DFT results

## BiB2O4(OH) (P31), at 300 K
r²SCAN results
median phonon mean free path for heat conduction: 2.2 nm
median heat-carrier speed: 2.0 km s⁻¹
median lifetime of the phonons responsible for heat conduction: 1.0 ps

## LiC2HO2 (P-1, triclinic), [100] axis strained uniaxially by -1.5%
r²SCAN results
softest optical mode frequency at q = 0 (negative if unstable): 106.9 1/cm
ε∞ (isotropic average): 2.675
long-wavelength index of refraction (isotropic average): 1.636